MgCdSSe (R3m), -2.25% biaxial strain in the (0001) plane; PBEsol+D3; mean atomic volume 24.0 Å^3/atom
1T-zirconium(IV) selenide (P-3m1), point defect Al(Zr); DD-RSH-CAM; charge-state transition level (0/1−) referenced to the VBM 0.00 eV; charge-state transition level (0/1−) under the CBM 0.99 eV
ScAlTeO6 (P-31c), Al on Te's site; r2SCAN with HSE06 band edges (remark: further charges may be stable); photoluminescence linewidth at room temperature for recombination of a conduction-band electron with the defect in charge state -2 0.75 eV
Rb1 Sb1 Zn1 (P-6m2); DFT-r2SCAN; direction-averaged hole mass m_h (harmonic mean) 0.140 m_e
Y3CoSi3 (C2/m); DFT-r2SCAN; Co-site V_zz -4.99 ×10²¹ V/m²; asymmetry parameter η of the Co EFG tensor 0.83; Co quadrupolar coupling constant C_Q (absolute value) 50.7 MHz; highest pure quadrupole resonance frequency of cobalt 10.1 MHz
Ba3 Ga2 Hf1 O8 (P-3m1), holes; HSE06+SOC; thermopower at 600 K for a doping level of 1e+18 cm⁻³ 786 μV K⁻¹; thermopower at 600 K for a doping level of 1e+19 cm⁻³ 588 μV K⁻¹; thermopower at 600 K for a doping level of 1e+20 cm⁻³ 389 μV K⁻¹; thermopower at 600 K for a doping level of 1e+21 cm⁻³ 192 μV K⁻¹
As1 Mg1 P1 Si1 (I2_12_12_1); DFT-r2SCAN; B/G 2.06; P-wave velocity V_P 6.31 km s⁻¹; sound velocity v_T (shear mode) 3.43 km s⁻¹; mean sound velocity v_m 3.82 km s⁻¹; Debye temp. 406 K; κ_L,min 0.93 W m-1 K-1
Cr1 S3 Y1 (Pnma); DFT-HSE06; calculated lowest direct bandgap 1.16 eV